First-principles data

Calculations on Au2ZrMg3 (Pmc2_1, No. 26) with r²SCAN yield an elastic constant (C11) of 142 GPa, an elastic constant (C12) of 64.5 GPa, an elastic constant (C13) of 69.2 GPa, an elastic constant (C22) of 133 GPa, an elastic constant (C23) of 45.8 GPa and an elastic constant (C33) of 28.5 GPa.
Calculations on AgIrSr6 (P-31c, No. 163) with r²SCAN yield an elastic constant (C11) of 28.0 GPa, an elastic constant (C12) of 10.9 GPa, an elastic constant (C13) of 10.6 GPa, an elastic constant (C33) of 33.1 GPa, an elastic constant (C44) of 8.2 GPa and an elastic constant (C15) of -2.1 GPa.
Calculations on ErNaRb2F6 (Fm-3m, No. 225) with r²SCAN yield an elastic constant (C11) of 84.3 GPa, an elastic constant (C12) of 21.1 GPa and an elastic constant (C44) of 19.9 GPa.
Calculations on C12H10Na2O6P2 (C2/c, No. 15) with r2SCAN+rVV10 yield an elastic constant (C11) of 80.5 GPa, an elastic constant (C12) of 20.3 GPa, an elastic constant (C13) of 43.2 GPa, an elastic constant (C22) of 30.1 GPa, an elastic constant (C23) of 20.7 GPa and an elastic constant (C33) of 47.8 GPa.